Computed values

Crystal & Space group & Functional & Result \\
\hline
VCs2I3F & Immm & HSE06 hybrid DFT & unit cell volume 526.2 Å³; number of atoms in the cell 14; volume per atom 37.58 Å³ \\
Dy2FeGa8 & P4/mmm & r2SCAN meta-GGA & unit cell volume (Z = 1) 196.6 Å³ \\
In2PSb & C2 & HSE06 hybrid DFT & unit cell volume 719.8 Å³; number of formula units Z 6 \\
LiFeAsO5H & P-1 & r2SCAN+rVV10 & unit cell volume 184.5 Å³; number of atoms in the cell 18 \\
SrI4 & P-1 & r2SCAN meta-GGA & unit cell volume (Z = 2) 451.3 Å³ \\
Ge3STe2 & I4/mmm & PET-OMAD-S (machine-learned potential) & unit cell volume 283.1 Å³; number of atoms in the cell 12 \\
SnPb3S4 & P4/mmm & SevenNet-0 (machine-learned potential) & unit cell volume (8 atoms) 212.4 Å³ \\
MoSrO4 & P21/c & r2SCAN+U & unit cell volume 373.4 Å³; number of formula units Z 4 \\